Calculated properties

At the r2SCAN+rVV10 level, BaLa3Se4 (P6_3/mmc, hexagonal) shows a field gradient Vzz (Ba) of -7.30 ×10²¹ V/m², a field gradient's asymmetry (Ba) of 0.00, a quadrupole coupling size (Ba) of 41.7 MHz and a highest NQR line (Ba) of 20.8 MHz. At the r²SCAN level, MgZrMn4 (F-43m) shows a field gradient Vzz (Mg) of -0.05 ×10²¹ V/m², a field gradient's asymmetry (Mg) of 0.00, a quadrupole coupling size (Mg) of 0.223 MHz, a highest NQR line (Mg) of 0.067 MHz, a field gradient Vzz (Zr) of -2.74 ×10²¹ V/m² and a field gradient's asymmetry (Zr) of 0.00. At the r²SCAN level, CoHf2LaN4 (Cmcm, orthorhombic) shows a field gradient Vzz (La) of -10.7 ×10²¹ V/m², a field gradient's asymmetry (La) of 0.66, a quadrupole coupling size (La) of 53.4 MHz, a highest NQR line (La) of 10.9 MHz, a field gradient Vzz (Co) of 2.28 ×10²¹ V/m² and a field gradient's asymmetry (Co) of 0.94. At the r2SCAN+rVV10 level, SrThI6 (C2/c) shows a field gradient Vzz (Sr) of 1.12 ×10²¹ V/m², a field gradient's asymmetry (Sr) of 0.45, a quadrupole coupling size (Sr) of 8.25 MHz, a highest NQR line (Sr) of 1.35 MHz, a field gradient Vzz (Th) of 1.28 ×10²¹ V/m² and a field gradient's asymmetry (Th) of 0.49. At the r2SCAN+U level, Cu2MgO8P2 (P1, triclinic) shows a field gradient Vzz (Mg) of 1.58 ×10²¹ V/m², a field gradient's asymmetry (Mg) of 0.89, a quadrupole coupling size (Mg) of 7.61 MHz and a highest NQR line (Mg) of 2.05 MHz. At the r2SCAN+rVV10 level, CuC3N3H4Br (P-1, triclinic) shows a field gradient Vzz (Cu) of 6.70 ×10²¹ V/m², a field gradient's asymmetry (Cu) of 0.88, a quadrupole coupling size (Cu) of 35.7 MHz, a highest NQR line (Cu) of 20.0 MHz, a field gradient Vzz (Br) of -11.6 ×10²¹ V/m² and a field gradient's asymmetry (Br) of 0.48. At the r²SCAN level, Hf2Mg2Pt3 (R-3m, rhombohedral) shows a field gradient Vzz (Mg) of -1.63 ×10²¹ V/m², a field gradient's asymmetry (Mg) of 0.00, a quadrupole coupling size (Mg) of 7.82 MHz, a highest NQR line (Mg) of 2.35 MHz and a field gradient's asymmetry (Hf) of 0.00. At the r²SCAN level, GeO6Sr2Ti (Fm-3m, cubic) shows a field gradient Vzz (Sr) of 0.00 ×10²¹ V/m², a field gradient Vzz (Ti) of 0.00 ×10²¹ V/m², a field gradient Vzz (Ge) of 0.00 ×10²¹ V/m², a field gradient Vzz (O) of 7.27 ×10²¹ V/m², a field gradient's asymmetry (O) of 0.00 and a quadrupole coupling size (O) of 4.50 MHz. According to r²SCAN, OS3Sc8 (R-3m, rhombohedral) has a field gradient Vzz (O) of 0.02 ×10²¹ V/m², a field gradient Vzz (S) of -2.54 ×10²¹ V/m², a field gradient's asymmetry (S) of 0.11, a quadrupole coupling size (S) of 4.27 MHz and a highest NQR line (S) of 2.14 MHz. At the r2SCAN+rVV10 level, C30H32N2 (P-1, triclinic) shows a field gradient Vzz (N) of -11.4 ×10²¹ V/m², a field gradient's asymmetry (N) of 0.01, a quadrupole coupling size (N) of 5.65 MHz and a highest NQR line (N) of 4.26 MHz. At the r2SCAN+rVV10 level, FrK5Br6 (C2/m) shows a field gradient Vzz (Fr) of 2.40 ×10²¹ V/m² and a field gradient's asymmetry (Fr) of 0.15. According to r²SCAN, CaYGa (Pnma) has a field gradient Vzz (Ga) of 2.58 ×10²¹ V/m², a field gradient's asymmetry (Ga) of 0.58, a quadrupole coupling size (Ga) of 10.7 MHz and a highest NQR line (Ga) of 5.62 MHz. According to r2SCAN+rVV10, CaCl2Hg (R-3m, rhombohedral) has a field gradient Vzz (Ca) of 1.09 ×10²¹ V/m², a field gradient's asymmetry (Ca) of 0.00, a quadrupole coupling size (Ca) of 1.07 MHz, a highest NQR line (Ca) of 0.230 MHz, a field gradient Vzz (Cl) of -1.21 ×10²¹ V/m² and a field gradient's asymmetry (Cl) of 0.00. According to r2SCAN+U, AcCrO3 (Pm-3m) has a field gradient Vzz (Cr) of 0.00 ×10²¹ V/m², a field gradient Vzz (Ac) of 0.00 ×10²¹ V/m², a field gradient Vzz (O) of 4.75 ×10²¹ V/m², a field gradient's asymmetry (O) of 0.00, a quadrupole coupling size (O) of 2.94 MHz and a highest NQR line (O) of 0.881 MHz. According to r²SCAN, Ba2Ge3MgPd4 (P-4m2, tetragonal) has a field gradient Vzz (Ba) of -3.66 ×10²¹ V/m², a field gradient's asymmetry (Ba) of 0.38, a quadrupole coupling size (Ba) of 20.9 MHz, a highest NQR line (Ba) of 10.7 MHz, a field gradient Vzz (Mg) of 1.01 ×10²¹ V/m² and a field gradient's asymmetry (Mg) of 0.00. According to r²SCAN, Ca3Ge3Ni (C2/m, monoclinic) has a field gradient Vzz (Ni) of 2.76 ×10²¹ V/m², a field gradient's asymmetry (Ni) of 0.05, a quadrupole coupling size (Ni) of 10.8 MHz and a highest NQR line (Ni) of 5.41 MHz. At the r²SCAN level, Fr2H5Na3 (C2/m, monoclinic) shows a field gradient Vzz (Fr) of -13.5 ×10²¹ V/m² and a field gradient's asymmetry (Fr) of 0.85. At the r2SCAN+U level, CaLaMo2O8 (I-4, tetragonal) shows a field gradient Vzz (Ca) of -1.64 ×10²¹ V/m², a field gradient's asymmetry (Ca) of 0.00, a quadrupole coupling size (Ca) of 1.61 MHz, a highest NQR line (Ca) of 0.346 MHz, a field gradient Vzz (La) of 3.78 ×10²¹ V/m² and a field gradient's asymmetry (La) of 0.00. At the r2SCAN+U level, MgMn2O4 (I4_1/a, tetragonal) shows a field gradient Vzz (Mg) of 0.028 ×10²¹ V/m², a field gradient's asymmetry (Mg) of 0.00, a quadrupole coupling size (Mg) of 0.136 MHz, a highest NQR line (Mg) of 0.041 MHz, a field gradient Vzz (Mn) of -2.22 ×10²¹ V/m² and a field gradient's asymmetry (Mn) of 0.78. At the r²SCAN level, Ca3RhCu3 (C2/m) shows a field gradient Vzz (Rh) of -3.18 ×10²¹ V/m² and a field gradient's asymmetry (Rh) of 0.46. According to r²SCAN, B2O4Sr (Cccm, orthorhombic) has a field gradient Vzz (Sr) of 12.4 ×10²¹ V/m², a field gradient's asymmetry (Sr) of 0.02, a quadrupole coupling size (Sr) of 91.1 MHz, a highest NQR line (Sr) of 15.2 MHz, a field gradient Vzz (B) of -0.22 ×10²¹ V/m² and a field gradient's asymmetry (B) of 0.48. According to r²SCAN, YSc2HfRh4 (R-3m) has a field gradient Vzz (Y) of 0.62 ×10²¹ V/m², a field gradient's asymmetry (Y) of 0.00, a field gradient Vzz (Sc) of 0.23 ×10²¹ V/m², a field gradient's asymmetry (Sc) of 0.00, a quadrupole coupling size (Sc) of 1.21 MHz and a highest NQR line (Sc) of 0.260 MHz. At the r²SCAN level, AlIrY4 (F-43m, cubic) shows a field gradient Vzz (Al) of 1.29 ×10²¹ V/m², a field gradient's asymmetry (Al) of 0.00, a quadrupole coupling size (Al) of 4.59 MHz and a highest NQR line (Al) of 1.38 MHz. According to r2SCAN+U, F8Li2Pu (I4/mmm, tetragonal) has a field gradient Vzz (Li) of 0.013 ×10²¹ V/m², a field gradient's asymmetry (Li) of 0.75, a quadrupole coupling size (Li) of 0.012 MHz, a highest NQR line (Li) of 0.007 MHz, a field gradient Vzz (F) of 10.9 ×10²¹ V/m² and a field gradient's asymmetry (F) of 0.20.